Calculated properties

GGA-PBE gives AsMn2SbO6 [R3m] a cell volume (hexagonal axes, 30 atoms) of 395.9 Å³.
r2SCAN+rVV10 predicts that Ba5SbI4 [I4/m] has a conventional cell volume of 845.2 Å³ and a number of atoms in the cell of 20.
GGA-PBEsol predicts that otavite (CdCO3) [R-3c] has a cell volume (hexagonal axes) of 344.4 Å³ and a number of formula units Z of 6.
r²SCAN predicts that Mo4ZrHfO16 [C2] has a cell volume V (44 atoms) of 569.5 Å³.
PET-OMAD-S (machine-learned potential) predicts that In4ZnCa3N4 [I4mm] has a unit cell volume (24 atoms) of 414.7 Å³ and a volume per atom of 17.28 Å³.
r²SCAN gives WMnB4 [R-3m] a cell volume (hexagonal axes, Z = 6) of 304.9 Å³.
GGA-PBE predicts that ordered Cd0.5Hg0.5O [P4/mmm] has a unit-cell volume (4 atoms) of 57.50 Å³.
PET-OMAD-S (machine-learned potential) gives NaKGe7 [P3m1] a unit cell volume of 191.1 Å³, a number of formula units Z of 1 and a volume per atom of 21.23 Å³.
r2SCAN+rVV10 predicts that MgO [Pm-3m] has a volume of the unit cell (2 atoms) of 17.94 Å³.
GGA-PBEsol gives MgHfGa6 [P4/mmm] a unit cell volume (Z = 1) of 135.0 Å³.
r2SCAN+rVV10 predicts that Sn2P2O7 [C2/c] has a conventional cell volume (44 atoms) of 652.1 Å³.
r²SCAN predicts that Ba6MgAu2 [Immm] has a unit cell volume (36 atoms) of 1586 Å³ and a volume per atom of 44.05 Å³.
GGA-PBEsol gives GaIn4As5 [I-4] a unit cell volume of 540.8 Å³, a number of formula units Z of 2 and a volume per atom of 27.04 Å³.
r²SCAN predicts that CrB-type CaSi [Cmcm] has a unit cell volume of 189.6 Å³ and a number of formula units Z of 4.
r²SCAN predicts that MoO3 [C2] has a volume of the conventional unit cell of 1452 Å³ and a number of atoms in the cell of 96.
rVV10 gives C2H5N3O3 [Cc] a unit cell volume of 429.6 Å³, a number of atoms in the cell of 52 and a volume per atom of 8.262 Å³.